First-principles data

DFT (r2SCAN) predicts that BiTl (space group Fm-3m) has a volumetric mass density of 10.60 g cm⁻³, an energy relative to the most stable decomposition products of 199 meV atom⁻¹, a cohesive energy of the solid of 2.01 eV per atom and a N(EF) of 0.66 per eV per atom.